Computed values

With DFT (r2SCAN), we obtain for TaSi₃C₄ (#38) a Debye temperature from elastic constants of 688.2 K. Calculations on Na2MnBr2Cl2 (Pmm2) with DFT (r2SCAN) yield a Debye temperature from elastic constants of 219.3 K. With DFT (r2SCAN), we obtain for CsHSe (#160) a Debye temperature from elastic constants of 108.5 K. Calculations on AuPt₅ (#12) (at a pressure of 16 GPa) with DFT (PBEsol) yield a Debye temperature from elastic constants of 259.1 K. Calculations on Zr₂Ta₂C₃ (#12) with DFT (r2SCAN) yield a Debye temperature from elastic constants of 507.3 K. With hybrid DFT (HSE06), we obtain for CdAt2 (I-42d) a Debye temperature from elastic constants of 65.22 K. Calculations on Ru₂PtMn (#47) with MACE-MPA-0 (machine-learned potential) yield a Debye temperature from elastic constants of 421.0 K. Calculations on KNaSbH (P3m1) with DFT (PBEsol) yield a Debye temperature from elastic constants of 175.8 K. Calculations on BaSBr (#71) with DFT (PBEsol) yield a Debye temperature from elastic constants of 142.4 K. With DFT (PBEsol), we obtain for Rb2SeO2F4 (I4/mmm) a Debye temperature from elastic constants of 187.2 K. With DFT (PBEsol), we obtain for Mg₃Zn₃SnO₈ (#12) a Debye temperature from elastic constants of 558.2 K. Calculations on HfSiO₄ (hafnium silicate) (#65) with DFT (r2SCAN) yield a Debye temperature from elastic constants of 680.7 K.